First-principles data

compound & space group & case & method & remark & result \\
\hline
Tl2Mg3Cl8 & C2/m, #12 & - & r2SCAN+rVV10 & - & hole effective mass at 3° from the a axis 0.58 m_0; m* of holes at 3° from the normal to (001) 1.5 m_0; hole effective mass along b 5.1 m_0 \\
BaLuAgSe3 & Cmcm, #63 & - & PET-OMAD-S (machine-learned potential) & - & frequency of the lowest Γ-point optical mode (negative values denote imaginary frequencies) 35.54 cm^-1 \\
Na2ThBrCl5 & Cm, #8 & - & r2SCAN+D3(BJ) & - & atomic volume 29.3 Å^3/atom \\
cubic RuAl(110)/rhombohedral GeTe(11-20) interface & - & - & r2SCAN+rVV10 with HSE06 band edges & this method failed a lab check: a barrier's change between two metals on one substrate & n-type barrier height 0.53 eV \\
Sr2CoTiO6 & P4/mmm, #123 & - & r2SCAN+U & - & absorptive part of the interband relative permittivity at 3 eV 1.8; absorptive part of the interband relative permittivity at 5 eV 4.3 \\
ZnMn2GaO6 & P1, #1 & - & r2SCAN+U & - & Vzz(Zn) 4.91 ×10²¹ V/m²; EFG asymmetry parameter η at the Zn site 0.43; magnitude of the Zn quadrupole coupling constant 14.5 MHz; highest Zn NQR frequency 4.20 MHz; Vzz(Ga) 4.29 ×10²¹ V/m²; EFG asymmetry parameter η at the Ga site 0.17 \\
SmCoSb2 & P4/nmm, #129 & (101) facet, 7.8 Å film & PBEsol & - & mean nearest-neighbour (NN) spacing 2.678 Å; separation of the film's two opposite outermost atomic planes 6.910 Å; closest atom–atom distance 2.407 Å \\
SrCo2Sn2 & I4/mmm, #139 & - & PBEsol+DMFT & - & maximum PM-phase persistent d-shell moment 0.299 μB; max. instantaneous d moment 1.439 μB; ratio of the quasiparticle effective mass to the band mass 1.538 \\
PaGeMoO6 & P-31c & - & r2SCAN+U & - & energy above the convex hull 147 meV atom⁻¹; crystal density 7.60 g/cc; formation enthalpy with spin-orbit coupling -2.576 eV atom⁻¹ \\
TaV4Ga3 & Immm, #71 & - & r2SCAN & - & free-carrier plasma frequency 2.54 eV; RMS Fermi velocity 2.52 ×10⁵ m/s; ρ0λ product 21.4 ×10⁻¹⁶ Ω m²; plasma frequency along the direction where it is lowest 2.36 eV; Drude plasma energy (maximum over directions) 2.70 eV; best-axis ρλ 19.3 ×10⁻¹⁶ Ω m² \\
Y8Zn2Ga & C2/m, #12 & - & r2SCAN & - & elastic shear modulus 20.6 GPa; Young's modulus E 54.5 GPa; Poisson's ratio 0.32; crystal density 5.02 g/cc; K 49.9 GPa; universal elastic anisotropy (AU) 3.2 \\
Mn3RuS6 & R-3, #148 & - & r2SCAN & - & shortest Mn–S distance 2.39 Å; shortest Ru–S distance 2.39 Å \\
Mg3Ga8As10 & P3m1 & - & r2SCAN & - & heat of formation -0.48 eV atom⁻¹ \\
C6H16Br2GeP2 & C2/c, #15 & - & HSE06 & - & calculated Eg^dir 4.33 eV; calculated band gap with SOC 4.30 eV \\
Co2Ir & Immm, #71 & - & r2SCAN & - & atomic volume 12.4 Å^3/atom \\
CuGeS3 & P21/m, #11 & - & HSE06 & - & calculated electronic band gap 0.00 eV \\